Simulation summary

crystal & space group & theory & result \\
\hline
antiperovskite ZnCo₃N & - & r2SCAN & largest atomic moment 1.18 μB; magnetisation 0.81 T; size of the spin polarisation at Fermi level 35 %; lead of parallel spins over the best other order 42 meV per magnetic atom \\
La₄Si₃ & I4/mmm & r2SCAN & largest atomic moment 0.06 μB; magnetisation 0.04 T; size of the spin polarisation at Fermi level 30 % \\
Cr₂CoSe₄ & C2/m & r²SCAN+rVV10 & largest atomic moment 2.79 μB; magnetisation 0.00 T; lead of parallel spins over the best other order -35 meV per magnetic atom \\
hexagonal antiperovskite Ba₃LiN & - & r²SCAN+rVV10 & largest atomic moment 0.11 μB; magnetisation 0.03 T; size of the spin polarisation at Fermi level 19 %; lead of parallel spins over the best other order 11 meV per magnetic atom \\